Q: What does WC give for Pd₂Co (space group Immm) (+2.25% biaxial strain in the (001) plane)?
A: The net magnetic moment is 0.9 μB/atom.

Q: What does DFT (r2SCAN) give for Sn₂RuSc (space group Pnnm)?
A: The net magnetic moment is 0.0 μB/atom.

Task: estimate the DFT (r2SCAN) result for BiZnTi₆ (space group Pm3̄).
Answer: net magnetic moment 0.0 μB/atom

Task: estimate the DFT (r2SCAN) result for Pb3Yb4O12 (space group P-1).
Answer: net magnetic moment 0.0 μB/atom

Task: estimate the DFT (r2SCAN) result for Al₄Ga₂O₉ (space group C2/m).
Answer: net magnetic moment 0.0 μB/atom

Q: What does DFT (r2SCAN) give for GaIn₂Sc₃ (space group P4/mmm)?
A: The net magnetic moment is 0.0 μB/atom.

Task: estimate the hybrid DFT (HSE06) result for Au₂BaSiSe₄ (space group I222).
Answer: net magnetic moment 0.0 μB/atom

Task: estimate the DFT (r2SCAN) result for K6Ti2O7 (space group P21/c).
Answer: net magnetic moment 0.0 μB/atom

Task: estimate the DFT (r2SCAN) result for gallium monoxide (space group P6₃/mmc).
Answer: net magnetic moment 0.0 μB/atom

Task: estimate the r2SCAN+U result for Cs2NpB2O7 (space group C2/c).
Answer: net magnetic moment 0.1 μB/atom

Q: What does MS-PBEl give for Al₅Co (space group P3̄m1) (on the lattice of PtAl5)?
A: The net magnetic moment is 0.1 μB/atom.

Task: estimate the r2SCAN+rVV10 result for ZnLi₂SiTe₄ (space group I4̄2m).
Answer: net magnetic moment 0.0 μB/atom

Task: estimate the DFT (r2SCAN) result for ε-gallium telluride (space group P6̄m2).
Answer: net magnetic moment 0.0 μB/atom

Q: What does DFT (r2SCAN) give for NbHfO₄ (space group I4₁md)?
A: The net magnetic moment is 0.0 μB/atom.

Q: What does r2SCAN+rVV10 give for NaPb2PuBr8 (space group P-1)?
A: The net magnetic moment is 0.4 μB/atom.

Task: estimate the r2SCAN+U result for Fe₄F₁₃ (space group R3).
Answer: net magnetic moment 0.1 μB/atom